* ZnSc2O4 spinel: r2SCANh total spin moment per formula unit 0.00 μB
* Cr1 La2 O6 (I-42m): GGA-PBE magnetic moment per formula unit 0.00 μB